Calculated properties

At the r2SCAN meta-GGA level, the silver cobalt chromium selenide AgCoCr₄Se₈ (F4̄3m, #216) shows a C_v(50 K) of 97 J/(mol K), a C_v(100 K) of 218 J/(mol K), a C_v(200 K) of 305 J/(mol K), a C_v(298 K) of 328 J/(mol K), a C_v(600 K) of 344 J/(mol K) and a C_v(1000 K) of 347 J/(mol K). According to r2SCAN meta-GGA, Ti6Al2C (Fm-3m) has a C_v(50 K) of 34.2 J/(mol K), a C_v(100 K) of 105.3 J/(mol K), a C_v(200 K) of 172.8 J/(mol K), a C_v(298 K) of 196.2 J/(mol K), a C_v(600 K) of 216.0 J/(mol K) and a C_v(1000 K) of 221.4 J/(mol K). According to r2SCAN meta-GGA, wurtzite GaAs (P6₃mc, #186) has a C_v(50 K) of 13.2 J/(mol K), a C_v(100 K) of 29.2 J/(mol K), a C_v(200 K) of 42.6 J/(mol K), a C_v(298 K) of 46.4 J/(mol K), a C_v(600 K) of 49.0 J/(mol K) and a C_v(1000 K) of 49.6 J/(mol K). Experimentally, GaAs (cubic, F-43m) has a heat capacity of 50 J/(mol K). According to r2SCAN meta-GGA, La3BeCrS7 (P63) has a C_v(50 K) of 65 J/(mol K), a C_v(100 K) of 155 J/(mol K), a C_v(200 K) of 240 J/(mol K), a C_v(298 K) of 269 J/(mol K), a C_v(600 K) of 290 J/(mol K) and a C_v(1000 K) of 296 J/(mol K).